According to PET-OMat-S (machine-learned potential), VAu3 (R-3m) has a cell volume (hexagonal axes, 12 atoms) of 210.4 Å³ and a volume per atom of 17.53 Å³.
According to PBEsol, LaCuZnGa2 (I-4m2) has a volume of the unit cell (Z = 2) of 184.0 Å³.
At the PBEsol level, TiRuPtAl (I-4m2) shows a cell volume (8 atoms) of 113.4 Å³.
According to optB86b-vdW, LiSr2AuO4 (P4/mmm) has a cell volume V (Z = 1) of 111.6 Å³.
At the PBEsol level, Mg2Ta2Sc (I4/mmm) shows a unit cell volume (Z = 2) of 195.8 Å³.
According to r²SCAN, Y3Tl3S3TeSe2 (Cm) has a unit cell volume (24 atoms) of 687.8 Å³.
According to r²SCAN, ordered KBr0.25Cl0.75 (Pm-3m) has a cell volume V of 259.9 Å³ and a number of atoms in the cell of 8.
According to r²SCAN+D4, NH4SF3 (C2/m) has a unit cell volume (36 atoms) of 476.3 Å³ and a volume per atom of 13.23 Å³.
According to LDA, ordered Si0.5Ge0.5 (Pmma) has a volume of the unit cell of 84.97 Å³ and a number of atoms in the cell of 4.
According to r²SCAN, CsRb4Cl5 (Immm) has a volume of the unit cell of 751.5 Å³, a number of atoms in the cell of 20 and a volume per atom of 37.58 Å³.
According to r²SCAN, EuCu11SiO4(PO4)3 (Cm) has a unit cell volume of 786.6 Å³, a number of formula units Z of 2 and a volume per atom of 12.29 Å³.
At the revTPSS level, Ca2Ag3Zn (Cm) shows a unit cell volume of 263.4 Å³ and a number of atoms in the cell of 12.